Simulation summary

C₄H₉NO₃ [P2₁2₁2₁] was studied in r2SCAN+rVV10 shifted to the HSE06 gap, where its onset of direct absorption at 1 per μm equals 6.99 eV, its calculated onset above band gap equals 0.04 eV, its onset of direct absorption at 10 per μm equals 7.63 eV, its direct absorption at 589 nm equals 0.00 per μm and its efficiency of an ideal solar cell 0.5 μm thick by direct absorption equals 0.0 %.
Within r2SCAN+U shifted to the HSE06 gap, Li4Mn3V(PO4)4 [Pm] is found to have an onset of direct absorption at 1 per μm of 4.43 eV, a calculated onset above band gap of 0.77 eV, an onset of direct absorption at 10 per μm of 7.41 eV, a direct absorption at 589 nm of 0.00 per μm and an efficiency of an ideal solar cell 0.5 μm thick by direct absorption of 0.0 %.
Sr₂VO₃(PO₄) [Cm] was studied in r2SCAN shifted to the HSE06 gap, where its onset of direct absorption at 1 per μm equals 5.13 eV, its calculated onset above band gap equals 0.14 eV, its onset of direct absorption at 10 per μm equals 5.34 eV, its direct absorption at 589 nm equals 0.00 per μm and its efficiency of an ideal solar cell 0.5 μm thick by direct absorption equals 0.0 %.
CsRb₂NpO₅ [Immm] was studied in r2SCAN shifted to the HSE06 gap + spin-orbit coupling, where its onset of direct absorption at 1 per μm equals 2.87 eV, its calculated onset above band gap equals 0.19 eV, its onset of direct absorption at 10 per μm equals 4.07 eV, its direct absorption at 589 nm equals 0.00 per μm and its efficiency of an ideal solar cell 0.5 μm thick by direct absorption equals 5.5 %.
Sr₂Cu(SeO₃)₂Cl₂ [P2₁/c] was studied in r2SCAN shifted to the HSE06 gap, where its onset of direct absorption at 1 per μm equals 3.71 eV, its calculated onset above band gap equals 0.02 eV, its onset of direct absorption at 10 per μm equals 4.15 eV, its direct absorption at 589 nm equals 0.00 per μm and its efficiency of an ideal solar cell 0.5 μm thick by direct absorption equals 0.3 %.
Within r2SCAN+rVV10 shifted to the HSE06 gap, TlBeGaBr₄ [P2₁/m] is found to have an onset of direct absorption at 1 per μm of 3.96 eV, a calculated onset above band gap of 0.28 eV, an onset of direct absorption at 10 per μm of 4.35 eV, a direct absorption at 589 nm of 0.00 per μm and an efficiency of an ideal solar cell 0.5 μm thick by direct absorption of 0.1 %.
Within r2SCAN+rVV10 shifted to the HSE06 gap, LaPuH₂I₄ [P-6m2] is found to have an onset of direct absorption at 1 per μm of 2.88 eV, a calculated onset above band gap of 0.19 eV, an onset of direct absorption at 10 per μm of 2.88 eV, a direct absorption at 589 nm of 0.00 per μm and an efficiency of an ideal solar cell 0.5 μm thick by direct absorption of 4.5 %.
Within r2SCAN+U+rVV10 shifted to the HSE06 gap, Mn₂(OH)₂BrCl [P3m1] is found to have an onset of direct absorption at 1 per μm of 4.85 eV, a calculated onset above band gap of 0.91 eV, an onset of direct absorption at 10 per μm of 5.60 eV, a direct absorption at 589 nm of 0.00 per μm and an efficiency of an ideal solar cell 0.5 μm thick by direct absorption of 0.0 %.
Cs₂Ba(SeO₃)₂ [R-3m] was studied in r2SCAN shifted to the HSE06 gap, where its onset of direct absorption at 1 per μm equals 5.66 eV, its calculated onset above band gap equals 0.07 eV, its onset of direct absorption at 10 per μm equals 5.81 eV, its direct absorption at 589 nm equals 0.00 per μm and its efficiency of an ideal solar cell 0.5 μm thick by direct absorption equals 0.0 %.
KGdSe₂ [R-3m] was studied in r2SCAN+rVV10 shifted to the HSE06 gap, where its onset of direct absorption at 1 per μm equals 3.28 eV, its calculated onset above band gap equals 0.53 eV, its onset of direct absorption at 10 per μm equals 3.45 eV, its direct absorption at 589 nm equals 0.00 per μm and its efficiency of an ideal solar cell 0.5 μm thick by direct absorption equals 2.0 %.
C₁₂H₈N₂O₄S₂ [C2/c] was studied in r2SCAN+rVV10 shifted to the HSE06 gap, where its onset of direct absorption at 1 per μm equals 3.16 eV, its calculated onset above band gap equals 0.02 eV, its onset of direct absorption at 10 per μm equals 3.19 eV, its direct absorption at 589 nm equals 0.00 per μm and its efficiency of an ideal solar cell 0.5 μm thick by direct absorption equals 3.0 %.
Within r2SCAN+U shifted to the HSE06 gap, CaLa₂VO₆ [P2₁/c] is found to have an onset of direct absorption at 1 per μm of 2.99 eV, a calculated onset above band gap of 0.29 eV, an onset of direct absorption at 10 per μm of 4.74 eV, a direct absorption at 589 nm of 0.00 per μm and an efficiency of an ideal solar cell 0.5 μm thick by direct absorption of 2.9 %.